{"formula": "Zr2Cu3", "sg": "No. 129", "xc": "r2SCAN", "elastic constant C11 [GPa]": 167, "elastic constant C12 [GPa]": 102, "elastic constant C13 [GPa]": 111, "elastic constant C33 [GPa]": 190, "elastic constant C44 [GPa]": 57.3, "elastic constant C66 [GPa]": 77.1}
{"formula": "CaNiAl6", "sg": "No. 123", "xc": "r2SCAN", "elastic constant C11 [GPa]": 145, "elastic constant C12 [GPa]": 32.6, "elastic constant C13 [GPa]": 62.5, "elastic constant C33 [GPa]": 133, "elastic constant C44 [GPa]": 55.1, "elastic constant C66 [GPa]": 49.1}
{"formula": "Sr2PdAuP2", "sg": "No. 187", "xc": "r2SCAN", "elastic constant C11 [GPa]": 160, "elastic constant C12 [GPa]": 76.2, "elastic constant C13 [GPa]": 34.2, "elastic constant C33 [GPa]": 105, "elastic constant C44 [GPa]": 33.6}
{"formula": "TiFeRhPt", "sg": "I-4m2", "xc": "r2SCAN", "elastic constant C11 [GPa]": 281, "elastic constant C12 [GPa]": 170, "elastic constant C13 [GPa]": 175, "elastic constant C33 [GPa]": 311, "elastic constant C44 [GPa]": 104, "elastic constant C66 [GPa]": 120}
{"formula": "KEu2I5", "sg": "P21/c", "xc": "r²SCAN+rVV10", "elastic constant C44 [GPa]": 12.5, "elastic constant C55 [GPa]": 11.1, "elastic constant C66 [GPa]": 14.2, "elastic constant C15 [GPa]": -0.7, "elastic constant C25 [GPa]": 0.1, "elastic constant C35 [GPa]": 0.0}
{"formula": "Y2AuO2", "sg": "I4/mmm", "xc": "r2SCAN", "elastic constant C11 [GPa]": 166, "elastic constant C12 [GPa]": 79.3, "elastic constant C13 [GPa]": 50.4, "elastic constant C33 [GPa]": 149, "elastic constant C44 [GPa]": 16.9, "elastic constant C66 [GPa]": 80.1}
{"formula": "Ca3InSb2N", "sg": "No. 71", "xc": "r²SCAN+rVV10", "elastic constant C44 [GPa]": 16.2, "elastic constant C55 [GPa]": 19.0, "elastic constant C66 [GPa]": 49.5}
{"formula": "Ca3YMn4O12", "sg": "No. 6", "xc": "r²SCAN+U", "elastic constant C11 [GPa]": 302, "elastic constant C12 [GPa]": 139, "elastic constant C13 [GPa]": 126, "elastic constant C22 [GPa]": 310, "elastic constant C23 [GPa]": 127, "elastic constant C33 [GPa]": 283}
{"formula": "CuCrO2", "sg": "No. 12", "xc": "r²SCAN+U", "elastic constant C44 [GPa]": 31.9, "elastic constant C55 [GPa]": 32.0, "elastic constant C66 [GPa]": 76.4, "elastic constant C15 [GPa]": 4.6, "elastic constant C25 [GPa]": -2.7, "elastic constant C35 [GPa]": 0.7}
{"formula": "Mn5Si", "sg": "No. 12", "xc": "r2SCAN", "elastic constant C46 [GPa]": 14.0}
{"formula": "MnGa2S4", "sg": "I-4", "xc": "r²SCAN and HSE06", "elastic constant C16 [GPa]": -2.4}
{"formula": "Zr8O2N", "sg": "P-3m1", "xc": "r2SCAN", "elastic constant C11 [GPa]": 207, "elastic constant C12 [GPa]": 154, "elastic constant C13 [GPa]": 77.8, "elastic constant C33 [GPa]": 162, "elastic constant C44 [GPa]": 56.0, "elastic constant C14 [GPa]": 15.6}
{"formula": "Ca2NiZn", "sg": "No. 11", "xc": "r2SCAN", "elastic constant C11 [GPa]": 59.1, "elastic constant C12 [GPa]": 29.1, "elastic constant C13 [GPa]": 23.1, "elastic constant C22 [GPa]": 68.8, "elastic constant C23 [GPa]": 29.7, "elastic constant C33 [GPa]": 61.4}
{"formula": "Sr2Pt7O18", "sg": "P-1", "xc": "r2SCAN", "elastic constant C11 [GPa]": 253, "elastic constant C12 [GPa]": 96.0, "elastic constant C13 [GPa]": 96.7, "elastic constant C22 [GPa]": 265, "elastic constant C23 [GPa]": 103, "elastic constant C33 [GPa]": 193}
{"formula": "BaY2O4", "sg": "No. 63", "xc": "r2SCAN", "elastic constant C11 [GPa]": 249, "elastic constant C12 [GPa]": 64.5, "elastic constant C13 [GPa]": 59.6, "elastic constant C22 [GPa]": 200, "elastic constant C23 [GPa]": 106, "elastic constant C33 [GPa]": 198}
{"formula": "ordered MgSe0.5S0.5", "sg": "No. 115", "xc": "r2SCAN", "elastic constant C11 [GPa]": 87.3, "elastic constant C12 [GPa]": 29.3, "elastic constant C13 [GPa]": 47.4, "elastic constant C33 [GPa]": 68.0, "elastic constant C44 [GPa]": 28.4, "elastic constant C66 [GPa]": 11.0}